First-principles data

AsGa2N [P3m1, No. 156] was studied in PET-OMAD-S (machine-learned potential), where its cell volume V equals 199.4 Å³, its number of atoms in the cell equals 12 and its volume per atom equals 16.61 Å³. 2H-molybdenum diselenide was studied in vdW-DF2, where its unit cell volume equals 140.8 Å³ and its number of formula units Z equals 2. Within DFT-LDA, HgO (mercuric oxide) [P6_3mc, No. 186] (remark: doubtful) is found to have a unit cell volume of 65.03 Å³ and a number of formula units Z of 2. Ca2OS [Pmmn, No. 59] was studied in HSE06 hybrid DFT, where its cell volume V equals 153.6 Å³, its number of formula units Z equals 2 and its volume per atom equals 19.20 Å³. Within r2SCAN meta-GGA, ErOsSi [P-62m] is found to have a volume of the unit cell of 152.7 Å³, a number of formula units Z of 3 and a volume per atom of 16.97 Å³. ScTiFeRe3 [R3m] was studied in r2SCAN meta-GGA, where its unit cell volume (hexagonal axes) equals 287.9 Å³ and its number of atoms in the cell equals 18. Within HSE06 hybrid DFT, BaInLaTe3 [Imm2, No. 44] is found to have a unit cell volume (12 atoms) of 472.9 Å³. O12ScWY5 [P1, No. 1] was studied in PET-MAD-S 1.6 (machine-learned potential), where its unit cell volume equals 250.6 Å³, its number of formula units Z equals 1 and its volume per atom equals 13.19 Å³.